First-principles data

[MACE-MPA-0 (machine-learned potential)] Ag4SnSe5 (space group No. 87): conventional cell volume (Z = 2) = 441.7 Å³
[SevenNet-0 (machine-learned potential)] Ta4Mo3 (space group No. 160): cell volume (hexagonal axes, 21 atoms) = 359.8 Å³, volume per atom = 17.14 Å³
[DFT (r2SCAN)] NbV7B8 (space group No. 5): unit cell volume (32 atoms) = 297.7 Å³, volume per atom = 9.303 Å³
[DFT (PBEsol)] Hg6S5Se (space group No. 156): cell volume V = 313.3 Å³, number of atoms in the cell = 12
[r2SCAN+rVV10] NaSr3GaSb2Te2 (space group No. 14): conventional cell volume (Z = 4) = 1201 Å³
[DFT (r2SCAN)] Rb2BaSrSb2 (space group No. 115): conventional cell volume = 285.1 Å³, number of formula units Z = 1
[DFT (PBE)] ZnSiPSb (space group No. 160): cell volume (hexagonal axes) = 285.2 Å³, number of atoms in the cell = 12
[DFT (r2SCAN)] MgHfIrAl (space group F-43m): conventional cell volume = 259.7 Å³, number of atoms in the cell = 16, volume per atom = 16.23 Å³